Computed values

HSE06 hybrid DFT predicts that a phosphorus–phosphorus defect pair (P_Si–P_Si) in zinc blende Si₀.₅Ge₀.₅ (atomically ordered alloy) (remark: P_Si–P_Si can rearrange into a lower defect) has a net magnetic moment of the defect with charge +1 of 1 μ_B.
r2SCAN meta-GGA predicts that the LuRu/Al₂O₃ interface (remark: a learned potential made the glass; this method failed a lab check: effective work function on HfO₂) has a WF_eff of 3.555 eV.
r2SCAN meta-GGA gives Pd5InSe (P4/mmm) a free-carrier plasma frequency of 3.4 eV, a ⟨v_F²⟩^(1/2) of 0.38 ×10⁶ m/s, an Allen–Dynes logarithmically averaged phonon energy of 12 meV, an α²F(ω)/ω-weighted RMS phonon energy of 14 meV, a λ⟨ω²⟩ of 72 meV² and an energy below which phonons contribute 50% of the EPC constant λ of 12 meV.
DD-RSH-CAM predicts that N on O's site in Ag2GaBO4 (I-4) has a charge-state transition level (0/-) referenced to the VBM of 2.52 eV and a charge-state transition level (0/-) under the CBM of 0.69 eV.